Simulation summary

| Crystal | Symmetry | Theory | Result |
|---|---|---|---|
| Mg4SnC2Sb | #187 | DFT (PBEsol) | volume of the conventional unit cell (Z = 1) 142.4 Å³; volume per atom 17.81 Å³ |
| CeNi2As2 | P4/nmm | DFT (r2SCAN) | volume of the conventional unit cell 165.5 Å³; number of formula units Z 2 |
| MgZn2Te3 | P3m1 | DFT (PBE) | volume of the conventional unit cell (6 atoms) 186.7 Å³; volume per atom 31.12 Å³ |
| C2H8Cl3MnN | #14 | r2SCAN+rVV10 | volume of the conventional unit cell (Z = 4) 700.2 Å³ |
| Ba9Ca3Mo4N16 | #4 | DFT (r2SCAN) | volume of the conventional unit cell 1267 Å³; number of atoms in the cell 64; volume per atom 19.80 Å³ |
| Zn4Al | #65 | hybrid DFT (HSE06) | volume of the conventional unit cell 170.7 Å³; number of atoms in the cell 10; volume per atom 17.07 Å³ |
| CaPbTi2O6 | #25 | DFT (r2SCAN) | volume of the conventional unit cell 129.7 Å³; number of formula units Z 1 |
| TiCu5Sb | #123 | WC | volume of the conventional unit cell 103.6 Å³; number of atoms in the cell 7 |
| ZrTa2C | #65 | r2SCAN+SOC | volume of the conventional unit cell 130.1 Å³; number of formula units Z 2 |
| Cd5ZnS3Se3 | #156 | PBE+D4 | volume of the conventional unit cell 314.4 Å³; number of formula units Z 1; volume per atom 26.20 Å³ |
| PdV2O6 | P-1 | r2SCAN+U | volume of the conventional unit cell (9 atoms) 103.0 Å³; volume per atom 11.44 Å³ |
| SrTiO3 | R-3 | DFT (r2SCAN) | volume of the conventional unit cell (hexagonal axes, 30 atoms) 396.6 Å³ |
| Ba4InBi4 | P42/nmc | DFT (r2SCAN) | volume of the conventional unit cell 784.6 Å³; number of formula units Z 2; volume per atom 43.59 Å³ |
| Pb3BeS4 | P4/mmm | DFT (PBEsol) | volume of the conventional unit cell 187.8 Å³; number of formula units Z 1; volume per atom 23.47 Å³ |
| MgSiO3 ilmenite | - | PET-OMat-S (machine-learned potential) | volume of the conventional unit cell (hexagonal axes, Z = 6) 272.1 Å³; volume per atom 9.071 Å³ |
| LaAgCdSb2 | #156 | DFT (PBEsol) | volume of the conventional unit cell 137.5 Å³; number of formula units Z 1; volume per atom 27.49 Å³ |
| ordered Hf0.5Zr0.5S2 | #74 | DFT (PBE) | volume of the conventional unit cell 567.1 Å³; number of atoms in the cell 24; volume per atom 23.63 Å³ |
| Ti2Ta3Si4 | #14 | PET-OMat-S (machine-learned potential) | volume of the conventional unit cell (Z = 2) 284.9 Å³; volume per atom 15.83 Å³ |
| CoFeN2 | #122 | DFT (r2SCAN) | volume of the conventional unit cell (16 atoms) 164.3 Å³ |
| V2CrGa2 | #12 | DFT (r2SCAN) | volume of the conventional unit cell 282.2 Å³; number of formula units Z 4; volume per atom 14.11 Å³ |
| SiGe | #160 | DFT (PBEsol) | volume of the conventional unit cell (hexagonal axes) 638.4 Å³; number of formula units Z 15 |
| Zn4SSeTe2 | #82 | DFT (r2SCAN) | volume of the conventional unit cell 393.3 Å³; number of atoms in the cell 16; volume per atom 24.58 Å³ |
| PtTe | #166 | DFT (PBE) | volume of the conventional unit cell (hexagonal axes) 287.2 Å³; number of formula units Z 6; volume per atom 23.93 Å³ |
| Ba2SrZr3O9 | #25 | DFT (PBEsol) | volume of the conventional unit cell 216.8 Å³; number of formula units Z 1 |